First-principles data

r2SCAN+SOC run on MgAsS3 (C2/m), holes finished: 300 K Seebeck coefficient when doped to 1e+18 carriers per cubic centimeter = 711 μV K⁻¹, 300 K Seebeck coefficient when doped to 1e+19 carriers per cubic centimeter = 513 μV K⁻¹, 300 K Seebeck coefficient when doped to 1e+20 carriers per cubic centimeter = 318 μV K⁻¹, 300 K Seebeck coefficient when doped to 1e+21 carriers per cubic centimeter = 137 μV K⁻¹
HSE06+SOC run on chalcopyrite AgAlSe2 (I-42d), electrons finished: 300 K Seebeck coefficient when doped to 1e+18 carriers per cubic centimeter = -267 μV K⁻¹, 300 K Seebeck coefficient when doped to 1e+19 carriers per cubic centimeter = -102 μV K⁻¹, 300 K Seebeck coefficient when doped to 1e+20 carriers per cubic centimeter = -26 μV K⁻¹
r2SCAN+SOC run on rhombohedral Y6TeO12 (R-3), negative charge carriers (e⁻) finished: 300 K Seebeck coefficient when doped to 1e+18 carriers per cubic centimeter = -476 μV K⁻¹, 300 K Seebeck coefficient when doped to 1e+19 carriers per cubic centimeter = -282 μV K⁻¹, 300 K Seebeck coefficient when doped to 1e+20 carriers per cubic centimeter = -114 μV K⁻¹, 300 K Seebeck coefficient when doped to 1e+21 carriers per cubic centimeter = -32 μV K⁻¹
HSE06+SOC run on tetragonal TlCl2 (I4_1/a), holes (remark: The holes are so heavy that they may hop rather than move in bands, which the calculation assumes) finished: 300 K Seebeck coefficient when doped to 1e+18 carriers per cubic centimeter = 735 μV K⁻¹, 300 K Seebeck coefficient when doped to 1e+19 carriers per cubic centimeter = 537 μV K⁻¹, 300 K Seebeck coefficient when doped to 1e+20 carriers per cubic centimeter = 338 μV K⁻¹, 300 K Seebeck coefficient when doped to 1e+21 carriers per cubic centimeter = 138 μV K⁻¹
r2SCAN+SOC run on orthorhombic LaP3O9 (C222_1), holes finished: 300 K Seebeck coefficient when doped to 1e+18 carriers per cubic centimeter = 730 μV K⁻¹, 300 K Seebeck coefficient when doped to 1e+19 carriers per cubic centimeter = 531 μV K⁻¹, 300 K Seebeck coefficient when doped to 1e+20 carriers per cubic centimeter = 333 μV K⁻¹, 300 K Seebeck coefficient when doped to 1e+21 carriers per cubic centimeter = 136 μV K⁻¹
HSE06+SOC run on trigonal ZnS (P3m1), holes finished: 300 K Seebeck coefficient when doped to 1e+18 carriers per cubic centimeter = 540 μV K⁻¹, 300 K Seebeck coefficient when doped to 1e+19 carriers per cubic centimeter = 344 μV K⁻¹, 300 K Seebeck coefficient when doped to 1e+20 carriers per cubic centimeter = 174 μV K⁻¹, 300 K Seebeck coefficient when doped to 1e+21 carriers per cubic centimeter = 65 μV K⁻¹
r2SCAN+SOC run on hexagonal AlTe (P6_3/mmc), negative charge carriers (e⁻) (remark: The undoped crystal's own electrons and holes change the coefficient by 10 μV/K or more up to 10¹⁸ per cm³ at 900 K, and the second set's often at heavier doping and lower temperature too. Those values hang on the gap, and on giving electrons and holes the same relaxation time. r2SCAN usually makes a gap too narrow. HSE06 gives these bands a gap of 1.38 eV) finished: 300 K Seebeck coefficient when doped to 1e+18 carriers per cubic centimeter = -538 μV K⁻¹, 300 K Seebeck coefficient when doped to 1e+19 carriers per cubic centimeter = -345 μV K⁻¹, 300 K Seebeck coefficient when doped to 1e+20 carriers per cubic centimeter = -174 μV K⁻¹, 300 K Seebeck coefficient when doped to 1e+21 carriers per cubic centimeter = -41 μV K⁻¹
HSE06+SOC run on tetragonal SiS2 (I-42d), holes finished: 300 K Seebeck coefficient when doped to 1e+18 carriers per cubic centimeter = 635 μV K⁻¹, 300 K Seebeck coefficient when doped to 1e+19 carriers per cubic centimeter = 438 μV K⁻¹, 300 K Seebeck coefficient when doped to 1e+20 carriers per cubic centimeter = 248 μV K⁻¹, 300 K Seebeck coefficient when doped to 1e+21 carriers per cubic centimeter = 103 μV K⁻¹
HSE06+SOC run on orthorhombic SrMgF4 (Cmc2_1), holes (remark: The holes are so heavy that they may hop rather than move in bands, which the calculation assumes) finished: 300 K Seebeck coefficient when doped to 1e+18 carriers per cubic centimeter = 801 μV K⁻¹, 300 K Seebeck coefficient when doped to 1e+19 carriers per cubic centimeter = 603 μV K⁻¹, 300 K Seebeck coefficient when doped to 1e+20 carriers per cubic centimeter = 404 μV K⁻¹, 300 K Seebeck coefficient when doped to 1e+21 carriers per cubic centimeter = 206 μV K⁻¹
r2SCAN+SOC run on monoclinic Cu2HgGeSe2S2 (C2), holes (remark: The undoped crystal's own electrons and holes change the coefficient by 10 μV/K or more up to 10¹⁹ per cm³ at 300 K, up to 10²⁰ at 600 K and up to 10²⁰ at 900 K, and the second set's often at heavier doping and lower temperature too. Those values, of which some even have their sign reversed, hang on the gap, and on giving electrons and holes the same relaxation time. r2SCAN usually makes a gap too narrow. HSE06 gives these bands a gap of 0.74 eV) finished: 300 K Seebeck coefficient when doped to 1e+18 carriers per cubic centimeter = 1 μV K⁻¹, 300 K Seebeck coefficient when doped to 1e+19 carriers per cubic centimeter = 281 μV K⁻¹, 300 K Seebeck coefficient when doped to 1e+20 carriers per cubic centimeter = 169 μV K⁻¹, 300 K Seebeck coefficient when doped to 1e+21 carriers per cubic centimeter = 66 μV K⁻¹
HSE06+SOC run on tetragonal CsSH (I4/m), negative charge carriers (e⁻) finished: 300 K Seebeck coefficient when doped to 1e+18 carriers per cubic centimeter = -447 μV K⁻¹, 300 K Seebeck coefficient when doped to 1e+19 carriers per cubic centimeter = -253 μV K⁻¹, 300 K Seebeck coefficient when doped to 1e+20 carriers per cubic centimeter = -95 μV K⁻¹, 300 K Seebeck coefficient when doped to 1e+21 carriers per cubic centimeter = -33 μV K⁻¹
r2SCAN+SOC run on monoclinic Cu3PSe3S (Cm), holes (remark: The undoped crystal's own electrons and holes change the coefficient by 10 μV/K or more up to 10¹⁹ per cm³ at 600 K and up to 10²⁰ at 900 K, and the second set's often at heavier doping and lower temperature too. Those values, of which some even have their sign reversed, hang on the gap, and on giving electrons and holes the same relaxation time. r2SCAN usually makes a gap too narrow. HSE06 gives these bands a gap of 1.10 eV) finished: 300 K Seebeck coefficient when doped to 1e+18 carriers per cubic centimeter = 516 μV K⁻¹, 300 K Seebeck coefficient when doped to 1e+19 carriers per cubic centimeter = 326 μV K⁻¹, 300 K Seebeck coefficient when doped to 1e+20 carriers per cubic centimeter = 171 μV K⁻¹, 300 K Seebeck coefficient when doped to 1e+21 carriers per cubic centimeter = 78 μV K⁻¹
r2SCAN+SOC run on monoclinic SrV2O2F8 (C2/m), negative charge carriers (e⁻) (remark: The electrons are so heavy that they may hop rather than move in bands, which the calculation assumes) finished: 300 K Seebeck coefficient when doped to 1e+18 carriers per cubic centimeter = -793 μV K⁻¹, 300 K Seebeck coefficient when doped to 1e+19 carriers per cubic centimeter = -595 μV K⁻¹, 300 K Seebeck coefficient when doped to 1e+20 carriers per cubic centimeter = -397 μV K⁻¹, 300 K Seebeck coefficient when doped to 1e+21 carriers per cubic centimeter = -204 μV K⁻¹
HSE06+SOC run on orthorhombic CdZnSe2 (Pmn2_1), holes finished: 300 K Seebeck coefficient when doped to 1e+18 carriers per cubic centimeter = 440 μV K⁻¹, 300 K Seebeck coefficient when doped to 1e+19 carriers per cubic centimeter = 251 μV K⁻¹, 300 K Seebeck coefficient when doped to 1e+20 carriers per cubic centimeter = 109 μV K⁻¹, 300 K Seebeck coefficient when doped to 1e+21 carriers per cubic centimeter = 40 μV K⁻¹
r2SCAN+SOC run on rhombohedral PtSe2 (R-3m), negative charge carriers (e⁻) (remark: The undoped crystal's own electrons and holes change the coefficient by 10 μV/K or more up to 10¹⁸ per cm³ at 300 K, up to 10²⁰ at 600 K and up to 10²⁰ at 900 K, and the second set's often at heavier doping and lower temperature too. Those values hang on the gap, and on giving electrons and holes the same relaxation time. r2SCAN usually makes a gap too narrow. HSE06 gives these bands a gap of 0.46 eV) finished: 300 K Seebeck coefficient when doped to 1e+18 carriers per cubic centimeter = -363 μV K⁻¹, 300 K Seebeck coefficient when doped to 1e+19 carriers per cubic centimeter = -373 μV K⁻¹, 300 K Seebeck coefficient when doped to 1e+20 carriers per cubic centimeter = -193 μV K⁻¹, 300 K Seebeck coefficient when doped to 1e+21 carriers per cubic centimeter = -63 μV K⁻¹
r2SCAN+SOC run on cubic AuSbF6 (Fm-3m), holes (remark: The undoped crystal's own electrons and holes change the coefficient by 10 μV/K or more up to 10²⁰ per cm³ at 600 K and up to 10²⁰ at 900 K, and the second set's often at heavier doping and lower temperature too. Those values, of which some even have their sign reversed, hang on the gap, and on giving electrons and holes the same relaxation time. r2SCAN usually makes a gap too narrow. HSE06 gives these bands a gap of 1.70 eV) finished: 300 K Seebeck coefficient when doped to 1e+18 carriers per cubic centimeter = 786 μV K⁻¹, 300 K Seebeck coefficient when doped to 1e+19 carriers per cubic centimeter = 594 μV K⁻¹, 300 K Seebeck coefficient when doped to 1e+20 carriers per cubic centimeter = 395 μV K⁻¹, 300 K Seebeck coefficient when doped to 1e+21 carriers per cubic centimeter = 195 μV K⁻¹
HSE06+SOC run on orthorhombic Y2RhSbO7 (Imma), holes finished: 300 K Seebeck coefficient when doped to 1e+18 carriers per cubic centimeter = 555 μV K⁻¹, 300 K Seebeck coefficient when doped to 1e+19 carriers per cubic centimeter = 358 μV K⁻¹, 300 K Seebeck coefficient when doped to 1e+20 carriers per cubic centimeter = 173 μV K⁻¹, 300 K Seebeck coefficient when doped to 1e+21 carriers per cubic centimeter = 50 μV K⁻¹
r2SCAN+SOC run on hexagonal BaZnGe (P6_3/mmc), negative charge carriers (e⁻) (remark: The undoped crystal's own electrons and holes change the coefficient by 10 μV/K or more up to 10²¹ per cm³ at 300 K, up to 10²¹ at 600 K and up to 10²¹ at 900 K, and the second set's often at heavier doping and lower temperature too. Those values hang on the overlap, and on giving electrons and holes the same relaxation time. r2SCAN can close a real gap. HSE06 gives these bands no gap) finished: 300 K Seebeck coefficient when doped to 1e+18 carriers per cubic centimeter = -2 μV K⁻¹, 300 K Seebeck coefficient when doped to 1e+19 carriers per cubic centimeter = -2 μV K⁻¹, 300 K Seebeck coefficient when doped to 1e+20 carriers per cubic centimeter = -2 μV K⁻¹, 300 K Seebeck coefficient when doped to 1e+21 carriers per cubic centimeter = -6 μV K⁻¹
HSE06+SOC run on AgZnF3 (R-3c), electrons finished: 300 K Seebeck coefficient when doped to 1e+18 carriers per cubic centimeter = -389 μV K⁻¹, 300 K Seebeck coefficient when doped to 1e+19 carriers per cubic centimeter = -199 μV K⁻¹, 300 K Seebeck coefficient when doped to 1e+20 carriers per cubic centimeter = -61 μV K⁻¹
r2SCAN+SOC run on tetragonal ZnIn2SnAs4 (I-42m), holes (remark: The undoped crystal's own electrons and holes change the coefficient by 10 μV/K or more up to 10¹⁸ per cm³ at 300 K, up to 10¹⁹ at 600 K and up to 10¹⁹ at 900 K, and the second set's often at heavier doping and lower temperature too. Those values, of which some even have their sign reversed, hang on the gap, and on giving electrons and holes the same relaxation time. r2SCAN usually makes a gap too narrow. HSE06 gives these bands a gap of 0.49 eV) finished: 300 K Seebeck coefficient when doped to 1e+18 carriers per cubic centimeter = 379 μV K⁻¹, 300 K Seebeck coefficient when doped to 1e+19 carriers per cubic centimeter = 248 μV K⁻¹, 300 K Seebeck coefficient when doped to 1e+20 carriers per cubic centimeter = 103 μV K⁻¹, 300 K Seebeck coefficient when doped to 1e+21 carriers per cubic centimeter = 40 μV K⁻¹
r2SCAN+SOC run on monoclinic Ca3Ga2Ge4O14 (C2), negative charge carriers (e⁻) finished: 300 K Seebeck coefficient when doped to 1e+18 carriers per cubic centimeter = -372 μV K⁻¹, 300 K Seebeck coefficient when doped to 1e+19 carriers per cubic centimeter = -185 μV K⁻¹, 300 K Seebeck coefficient when doped to 1e+20 carriers per cubic centimeter = -55 μV K⁻¹
HSE06+SOC run on tetragonal BaSr2AlO4F (I4/mcm), holes finished: 300 K Seebeck coefficient when doped to 1e+18 carriers per cubic centimeter = 664 μV K⁻¹, 300 K Seebeck coefficient when doped to 1e+19 carriers per cubic centimeter = 466 μV K⁻¹, 300 K Seebeck coefficient when doped to 1e+20 carriers per cubic centimeter = 273 μV K⁻¹, 300 K Seebeck coefficient when doped to 1e+21 carriers per cubic centimeter = 108 μV K⁻¹
HSE06+SOC run on orthorhombic BiInS3 (Pnma), holes finished: 300 K Seebeck coefficient when doped to 1e+18 carriers per cubic centimeter = 619 μV K⁻¹, 300 K Seebeck coefficient when doped to 1e+19 carriers per cubic centimeter = 422 μV K⁻¹, 300 K Seebeck coefficient when doped to 1e+20 carriers per cubic centimeter = 238 μV K⁻¹, 300 K Seebeck coefficient when doped to 1e+21 carriers per cubic centimeter = 108 μV K⁻¹
HSE06+SOC run on tetragonal YIr4B4 (P4_2/n), negative charge carriers (e⁻) finished: 300 K Seebeck coefficient when doped to 1e+18 carriers per cubic centimeter = 10 μV K⁻¹, 300 K Seebeck coefficient when doped to 1e+19 carriers per cubic centimeter = 10 μV K⁻¹, 300 K Seebeck coefficient when doped to 1e+20 carriers per cubic centimeter = 11 μV K⁻¹, 300 K Seebeck coefficient when doped to 1e+21 carriers per cubic centimeter = 9 μV K⁻¹